Simulation summary

Task: estimate the r²SCAN shifted to the HSE06 gap result for tetragonal Ba$_{2}$SrBN$_{3}$ in P4/mmm.
Answer: refractive index for 589 nm light polarised normal to the c axis 2.25 and index of refraction for c-polarized light (589 nm) 2.86

Task: estimate the r²SCAN+U shifted to the HSE06 gap result for orthorhombic Mg$_{2}$CoV$_{2}$O$_{8}$ in Cmce.
Answer: n$_{a}$(589 nm) 2.23, refractive index for 589 nm light polarised parallel to the b-axis 2.10 and index of refraction for c-polarized light (589 nm) 2.17

Task: estimate the r²SCAN+U shifted to the HSE06 gap result for monoclinic Tl$_{2}$HgUBr$_{8}$ in P2/m.
Answer: 589 nm refractive index along an indicatrix axis inclined at 38° to a 1.90, refractive index for 589 nm light polarised parallel to the b-axis 1.96 and principal index of refraction at λ = 589 nm with vibration direction 42° from c 2.03

Task: estimate the r²SCAN shifted to the HSE06 gap result for monoclinic BaV$_{12}$S$_{16}$ in Cm.
Answer: principal index of refraction at λ = 589 nm with vibration direction 26° from c 3.62, real part of the refractive index at 589 nm with the electric field 25° off the b axis 3.75 and n(589 nm) nearly ⊥ bc 4.04

Task: estimate the r²SCAN+rVV10 shifted to the HSE06 gap result for C10H14Cl2MnN2O2 in P-1.
Answer: real part of the refractive index at 589 nm with the electric field 5° off the b axis 1.59, n(589 nm) nearly ⊥ ab 1.79 and 589 nm refractive index along an indicatrix axis inclined at 9° to a 1.81

Q: What does r²SCAN+rVV10 shifted to the HSE06 gap give for monoclinic RbLiAgBr$_{3}$ in P2$_{1}$/m?
A: The 589 nm refractive index along an indicatrix axis inclined at 42° to a is 1.82, the principal index of refraction at λ = 589 nm with vibration direction 22° from c is 1.84 and the refractive index for 589 nm light polarised parallel to the b-axis is 1.85.

Q: What does r²SCAN shifted to the HSE06 gap give for monoclinic YBiO$_{4}$ in P2$_{1}$/c?
A: The principal index of refraction at λ = 589 nm with vibration direction 39° from c is 2.34, the refractive index for 589 nm light polarised parallel to the b-axis is 2.35 and the 589 nm refractive index along an indicatrix axis inclined at 46° to a is 2.45.

Q: What does r²SCAN shifted to the HSE06 gap give for orthorhombic LiTiO(AsO$_{4}$) in Pnma?
A: The n$_{a}$(589 nm) is 2.03, the refractive index for 589 nm light polarised parallel to the b-axis is 1.84 and the index of refraction for c-polarized light (589 nm) is 1.87.

Q: What does r²SCAN shifted to the HSE06 gap give for orthorhombic RbOCN in Ima2?
A: The n$_{a}$(589 nm) is 1.47, the refractive index for 589 nm light polarised parallel to the b-axis is 1.65 and the index of refraction for c-polarized light (589 nm) is 1.66.

Q: What does r²SCAN+rVV10 shifted to the HSE06 gap give for C5H9EuN2O8 in No. 20?
A: The n$_{a}$(589 nm) is 1.59, the refractive index for 589 nm light polarised parallel to the b-axis is 1.61 and the index of refraction for c-polarized light (589 nm) is 1.55.

Q: What does r²SCAN shifted to the HSE06 gap give for triclinic K$_{10}$Be$_{4}$O$_{9}$ in P$\bar{1}$?
A: The principal index of refraction at λ = 589 nm with vibration direction 39° from c is 1.65, the 589 nm refractive index along an indicatrix axis inclined at 34° to a is 1.65 and the principal index of refraction at λ = 589 nm with vibration direction 55° from c is 1.66.

Task: estimate the r²SCAN shifted to the HSE06 gap result for FeMo6Se8 in P1.
Answer: principal index of refraction at λ = 589 nm with vibration direction 51° from c 3.65, principal index of refraction at λ = 589 nm with vibration direction 39° from c 4.13 and real part of the refractive index at 589 nm with the electric field 29° off the b axis 4.32

Task: estimate the r²SCAN shifted to the HSE06 gap result for orthorhombic La$_{3}$RhO$_{7}$ in Cmcm.
Answer: n$_{a}$(589 nm) 3.09, refractive index for 589 nm light polarised parallel to the b-axis 3.05 and index of refraction for c-polarized light (589 nm) 2.90

Q: What does r²SCAN+rVV10 shifted to the HSE06 gap give for C6H11N3O3 in P21?
A: The index of refraction for c-polarized light (589 nm) is 1.59, the refractive index for 589 nm light polarised parallel to the b-axis is 1.59 and the index of refraction for 589 nm light polarized perpendicular to the bc-plane is 1.61.

Task: estimate the r²SCAN shifted to the HSE06 gap result for monoclinic TmRuF$_{7}$ in P2$_{1}$/m.
Answer: 589 nm refractive index along an indicatrix axis inclined at 5° to a 1.59, refractive index for 589 nm light polarised parallel to the b-axis 1.60 and n(589 nm) nearly ⊥ ab 1.66

Task: estimate the r²SCAN+rVV10 shifted to the HSE06 gap result for MgSb4Te7 in P-3m1.
Answer: refractive index for 589 nm light polarised normal to the c axis 5.12 and index of refraction for c-polarized light (589 nm) 7.24

Q: What does r²SCAN+rVV10 shifted to the HSE06 gap give for monoclinic Fr$_{2}$HgTe$_{2}$ in C2/m?
A: The refractive index for 589 nm light polarised parallel to the b-axis is 2.17, the principal index of refraction at λ = 589 nm with vibration direction 29° from c is 2.26 and the 589 nm refractive index along an indicatrix axis inclined at 45° to a is 2.91.

Task: estimate the r²SCAN+rVV10 shifted to the HSE06 gap result for monoclinic NdTbBr$_{5}$ in P2$_{1}$/m.
Answer: 589 nm refractive index along an indicatrix axis inclined at 14° to a 1.83, refractive index for 589 nm light polarised parallel to the b-axis 2.02 and principal index of refraction at λ = 589 nm with vibration direction 14° from c 2.25

Task: estimate the r²SCAN+rVV10 shifted to the HSE06 gap result for KAu3S2 in P-3m1.
Answer: refractive index for 589 nm light polarised normal to the c axis 3.07 and index of refraction for c-polarized light (589 nm) 2.58

Q: What does r²SCAN+rVV10 shifted to the HSE06 gap give for monoclinic LiCeBrCl$_{4}$ in C2/m?
A: The principal index of refraction at λ = 589 nm with vibration direction 17° from c is 1.64, the 589 nm refractive index along an indicatrix axis inclined at 25° to a is 2.24 and the refractive index for 589 nm light polarised parallel to the b-axis is 2.18.

Q: What does r²SCAN shifted to the HSE06 gap give for monoclinic Ba$_{2}$SnIr$_{3}$O$_{12}$ in C2?
A: The refractive index for 589 nm light polarised parallel to the b-axis is 2.33, the principal index of refraction at λ = 589 nm with vibration direction 58° from c is 2.44 and the 589 nm refractive index along an indicatrix axis inclined at 22° to a is 2.09.

Q: What does r²SCAN+U shifted to the HSE06 gap give for trigonal FeBPO$_{4}$(OH)$_{2}$ in P3$_{2}$21?
A: The refractive index for 589 nm light polarised normal to the c axis is 1.64 and the index of refraction for c-polarized light (589 nm) is 1.68.

Task: estimate the r²SCAN+U+rVV10 shifted to the HSE06 gap result for trigonal TlMnPuCl$_{6}$ in P$\bar{3}$1c.
Answer: refractive index for 589 nm light polarised normal to the c axis 1.76 and index of refraction for c-polarized light (589 nm) 1.74

Q: What does r²SCAN+rVV10 shifted to the HSE06 gap give for tetragonal OsC$_{4}$O$_{4}$Cl$_{2}$ in P4$_{2}$/mnm?
A: The refractive index for 589 nm light polarised normal to the c axis is 1.90 and the index of refraction for c-polarized light (589 nm) is 2.01.

Q: What does r²SCAN shifted to the HSE06 gap give for rhombohedral Na$_{6}$Pb$_{3}$P$_{4}$S$_{16}$ in R3m?
A: The refractive index for 589 nm light polarised normal to the c axis is 2.45 and the index of refraction for c-polarized light (589 nm) is 2.37.

Q: What does r²SCAN shifted to the HSE06 gap give for monoclinic SmHoY$_{2}$N$_{4}$ in P2/m?
A: The 589 nm refractive index along an indicatrix axis inclined at 34° to a is 2.90, the principal index of refraction at λ = 589 nm with vibration direction 53° from c is 2.92 and the refractive index for 589 nm light polarised parallel to the b-axis is 2.92.

Q: What does r²SCAN+rVV10 shifted to the HSE06 gap give for monoclinic Rb$_{2}$CdP$_{2}$Se$_{6}$ in P2$_{1}$/c?
A: The n(589 nm) nearly ⊥ ab is 2.36, the refractive index for 589 nm light polarised parallel to the b-axis is 2.48 and the 589 nm refractive index along an indicatrix axis inclined at 3° to a is 2.55.

Q: What does r²SCAN+U shifted to the HSE06 gap give for tetragonal MgMn(SeO$_{4}$)$_{2}$ in I$\bar{4}$m2?
A: The refractive index for 589 nm light polarised normal to the c axis is 1.80 and the index of refraction for c-polarized light (589 nm) is 1.92.

Task: estimate the r²SCAN+rVV10 shifted to the HSE06 gap result for orthorhombic SmAsTe in Pnma.
Answer: n$_{a}$(589 nm) 4.46, refractive index for 589 nm light polarised parallel to the b-axis 4.67 and index of refraction for c-polarized light (589 nm) 3.60

Q: What does r²SCAN+rVV10 shifted to the HSE06 gap give for AuCsBr6 in P-1?
A: The 589 nm refractive index along an indicatrix axis inclined at 49° to a is 2.33, the real part of the refractive index at 589 nm with the electric field 15° off the b axis is 2.46 and the principal index of refraction at λ = 589 nm with vibration direction 37° from c is 2.99.

Task: estimate the r²SCAN+rVV10 shifted to the HSE06 gap result for triclinic C$_{11}$H$_{9}$Br$_{3}$Cu$_{2}$N$_{2}$O$_{2}$ in P$\bar{1}$.
Answer: principal index of refraction at λ = 589 nm with vibration direction 28° from c 1.70, 589 nm refractive index along an indicatrix axis inclined at 56° to a 1.93 and real part of the refractive index at 589 nm with the electric field 20° off the b axis 1.96

Task: estimate the r²SCAN+U shifted to the HSE06 gap result for triclinic KNa$_{2}$TiF$_{6}$ in P1.
Answer: 589 nm refractive index along an indicatrix axis inclined at 57° to a 1.40, real part of the refractive index at 589 nm with the electric field 31° off the b axis 1.41 and 589 nm refractive index along an indicatrix axis inclined at 34° to a 1.42